{"compound": "Pd3TiZn", "space_group": "C2/c", "method": "DFT-r2SCAN", "L* value": 77, "a*": 3, "CIELAB b* (+ yellow, − blue)": -1, "CIELAB chroma C*": 3}
{"compound": "Ti2Rh3Zn", "space_group": "P4/mmm", "method": "DFT-r2SCAN", "L* value": 74, "a*": 1, "CIELAB b* (+ yellow, − blue)": -5, "CIELAB chroma C*": 5}
{"compound": "GaNb5Rh6", "space_group": "Immm", "method": "DFT-r2SCAN", "L* value": 80, "a*": 2, "CIELAB b* (+ yellow, − blue)": 1, "CIELAB chroma C*": 2}
{"compound": "Sc2TiP3", "space_group": "C2/m", "method": "DFT-r2SCAN", "L* value": 71, "a*": -1, "CIELAB b* (+ yellow, − blue)": 0.00, "CIELAB chroma C*": 1}
{"compound": "SrPt4Si4", "space_group": "I4/m", "method": "DFT-r2SCAN", "L* value": 70, "a*": -1, "CIELAB b* (+ yellow, − blue)": -8, "CIELAB chroma C*": 8}
{"compound": "AsNbTi", "space_group": "Pmmn", "method": "DFT-r2SCAN", "L* value": 79, "a*": 1, "CIELAB b* (+ yellow, − blue)": 2, "CIELAB chroma C*": 2}
{"compound": "CaPt2Zn9", "space_group": "I41/amd", "method": "DFT-r2SCAN", "L* value": 84, "a*": 3, "CIELAB b* (+ yellow, − blue)": 7, "CIELAB chroma C*": 8}
{"compound": "AuGaTi", "space_group": "P63/mmc", "method": "DFT-r2SCAN", "L* value": 77, "a*": 0.00, "CIELAB b* (+ yellow, − blue)": 3, "CIELAB chroma C*": 3}
{"compound": "CGe3Nb5", "space_group": "P63/mcm", "method": "DFT-r2SCAN", "L* value": 77, "a*": 2, "CIELAB b* (+ yellow, − blue)": 5, "CIELAB chroma C*": 5}
{"compound": "BaBi2CuS4", "space_group": "Cmcm", "method": "r²SCAN+rVV10", "L* value": 71, "a*": -1, "CIELAB b* (+ yellow, − blue)": -6, "CIELAB chroma C*": 6}
{"compound": "ordered ScGa1.5Al0.5", "space_group": "P63/mmc", "method": "DFT-r2SCAN", "L* value": 79, "a*": 1, "CIELAB b* (+ yellow, − blue)": -2, "CIELAB chroma C*": 2}
{"compound": "BCa2Ir2Si2", "space_group": "C2/m", "method": "DFT-r2SCAN", "L* value": 68, "a*": 0.00, "CIELAB b* (+ yellow, − blue)": 1, "CIELAB chroma C*": 1}
{"compound": "Ba2S2Se2U", "space_group": "I4/mmm", "method": "r²SCAN+rVV10", "L* value": 54, "a*": 0.00, "CIELAB b* (+ yellow, − blue)": -5, "CIELAB chroma C*": 5}
{"compound": "C15 Co2Hf", "space_group": "Fd-3m", "method": "DFT-r2SCAN", "L* value": 82, "a*": 1, "CIELAB b* (+ yellow, − blue)": 2, "CIELAB chroma C*": 3}
{"compound": "Mg3Rh3Sn", "space_group": "R-3m", "method": "DFT-r2SCAN", "L* value": 83, "a*": -4, "CIELAB b* (+ yellow, − blue)": 4, "CIELAB chroma C*": 6}
{"compound": "Rh2WIn", "space_group": "P4/mmm", "method": "DFT-r2SCAN", "L* value": 81, "a*": 0.00, "CIELAB b* (+ yellow, − blue)": 4, "CIELAB chroma C*": 4}